First-principles data

Q: What does DFT (r2SCAN) give for the (110) surface of Au8Ag (I4/mmm) (18.3 Å film) (remark: doubtful)?
A: The DOS within ~0.2 eV of EF is 0.241 states/eV per atom.

Q: What does DFT (r2SCAN) give for NbMnNi14 (P4/mmm, No. 123)?
A: The saturation magnetic polarisation Js is 0.73 T and the spin polarization of the density of states at the Fermi level is -67 %.

Q: What does DFT-PBEsol give for Pt7Zn2 (P-31m, No. 162)?
A: The B0 is 252 GPa.

Task: estimate the TASK result for InFeB2O6 (R-3) (remark: not the ground state).
Answer: net magnetic moment μ 0.50 μB per atom

Q: What does DFT (r2SCAN) give for aluminium tantalate (I41md, No. 109) (remark: signs depend on the cell's orientation)?
A: The piezoelectric polarisation per unit strain, e15 is -0.62 C/m², the piezoelectric polarisation per unit strain, e31 is -0.06 C/m² and the piezoelectric polarisation per unit strain, e33 is -1.05 C/m².

Q: What does DFT (r2SCAN) give for CaAu4Al2 (I4/mmm)?
A: The Ca 3d projected DOS at the Fermi level (states/eV per Ca atom) is 0.29, the Au 5d projected DOS at the Fermi level (states/eV per Au atom) is 0.068 and the Al 3p projected DOS at the Fermi level (states/eV per Al atom) is 0.32.

Q: What does r²SCAN+rVV10 give for Ac2SiI2 (R-3m, No. 166) (temp. 600 K)?
A: The median group velocity of heat-carrying phonons along the direction of lowest thermal conductivity is 0.69 km/s and the τ_median of heat carriers along the axis of smallest κ is 24 ps.

Q: What does DFT-PBEsol give for PdPtAuCu2 (Cm) (remark: without LO-TO splitting)?
A: The highest Γ-point phonon frequency is 212 1/cm.